DFT results

1. HgO (C2/c, monoclinic): r²SCAN+rVV10 (remark: without LO-TO splitting) highest optical phonon frequency at Γ 577 cm⁻¹
2. LiHgP (F-43m): PET-OMAD-S (machine-learned potential) (remark: without LO-TO splitting) highest optical phonon frequency at Γ 261 cm⁻¹